Sc6Rh2Al (space group Immm) | DFT-r2SCAN | energy above hull: 18 meV/atom | cohesive energy: 4.90 eV/atom | states at Fermi level: 0.95 per eV per atom | unenhanced Sommerfeld coefficient: 20.16 mJ/(mol K²) | density: 4.48 g/cm³
Co₅Mg₂P₃ (space group #36) | DFT-r2SCAN | energy above hull: 119 meV/atom | cohesive energy: 4.12 eV/atom | states at Fermi level: 0.29 per eV per atom | unenhanced Sommerfeld coefficient: 6.9 mJ/(mol K²) | density: 6.08 g/cm³
YLa₃P₄ (space group #13) | r2SCAN+rVV10 | energy above hull: 19 meV/atom | cohesive energy: 5.72 eV/atom | states at Fermi level: 0.03 per eV per atom | unenhanced Sommerfeld coefficient: 0.56 mJ/(mol K²) | density: 4.94 g/cm³
TiCuSi2 (space group P4/nmm) | DFT-r2SCAN | energy above hull: 0.0 meV/atom | cohesive energy: 4.91 eV/atom | states at Fermi level: 0.47 per eV per atom | unenhanced Sommerfeld coefficient: 4.48 mJ/(mol K²) | density: 5.12 g/cm³
NaAu4Ga2 (space group P21/c) | DFT-r2SCAN | energy above hull: 0.0 meV/atom | cohesive energy: 3.22 eV/atom | states at Fermi level: 0.20 per eV per atom | unenhanced Sommerfeld coefficient: 3.36 mJ/(mol K²) | density: 12.31 g/cm³ | formation energy with spin-orbit coupling: -0.305 eV/atom
PdNb₃C (space group #63) | DFT-r2SCAN | energy above hull: 87 meV/atom | cohesive energy: 6.61 eV/atom | states at Fermi level: 0.75 per eV per atom | unenhanced Sommerfeld coefficient: 8.80 mJ/(mol K²) | density: 8.70 g/cm³
Ag3ZrI2Cl6 (space group C2/m) | r2SCAN+rVV10 | energy above hull: 40 meV/atom | cohesive energy: 3.32 eV/atom | states at Fermi level: 0.63 per eV per atom | unenhanced Sommerfeld coefficient: 17.8 mJ/(mol K²) | density: 4.57 g/cm³ | formation energy with spin-orbit coupling: -1.133 eV/atom
Au₂MgBa₂ (space group #72) | DFT-r2SCAN | energy above hull: 30 meV/atom | cohesive energy: 3.16 eV/atom | states at Fermi level: 0.51 per eV per atom | unenhanced Sommerfeld coefficient: 5.95 mJ/(mol K²) | density: 6.87 g/cm³ | formation energy with spin-orbit coupling: -0.643 eV/atom